Simulation summary

| Crystal | Space group | Method | Result |
|---|---|---|---|
| TiVNi8 | Pmmm | DFT-r2SCAN | unit-cell volume (Z = 1) 111.2 Å³ |
| Mg2HgZn3Te6 | P3m1 | DFT-HSE06 | unit-cell volume 379.4 Å³; number of formula units Z 1 |
| α-magnesium antimonide | - | revPBE | unit-cell volume (Z = 1) 136.1 Å³ |
| WNi6Sn | Pmmn | DFT-r2SCAN | unit-cell volume (16 atoms) 192.8 Å³ |
| RhCu8 | I4/mmm | DFT-HSE06 | unit-cell volume (Z = 2) 219.1 Å³ |
| C2H7N7O | P21/c | r²SCAN+rVV10 | unit-cell volume 566.4 Å³; number of atoms in the cell 68; volume per atom 8.330 Å³ |
| MgAg6In | P4/mmm | DFT-r2SCAN | unit-cell volume 143.2 Å³; number of formula units Z 1; volume per atom 17.90 Å³ |
| chromium vanadate | Cmmm | DFT-r2SCAN | unit-cell volume (Z = 2) 115.1 Å³ |
| WPt2Al | P4/mmm | AM05 | unit-cell volume 58.54 Å³; number of atoms in the cell 4; volume per atom 14.63 Å³ |
| Tl2HgTiTe4 | I-42m | r²SCAN+rVV10 | unit-cell volume (16 atoms) 507.7 Å³ |
| ThCoSi3 | I4mm | DFT-r2SCAN | unit-cell volume (10 atoms) 163.2 Å³; volume per atom 16.32 Å³ |
| ZrRuFeSi | Imm2 | r²SCAN+rVV10 | unit-cell volume 110.1 Å³; number of formula units Z 2; volume per atom 13.76 Å³ |
| YGaH6 | Fm-3m | revPBE0 | unit-cell volume 461.8 Å³; number of formula units Z 4 |
| Ca2PF | R-3m | DFT-r2SCAN | unit-cell volume (hexagonal axes) 250.0 Å³; number of atoms in the cell 12 |
| BaPd(NO2)4·H2O | P21/c | DFT-r2SCAN | unit-cell volume 879.2 Å³; number of atoms in the cell 68; volume per atom 12.93 Å³ |
| In2Ga3As5 | Imm2 | DFT (LDA) | unit-cell volume 485.4 Å³; number of formula units Z 2 |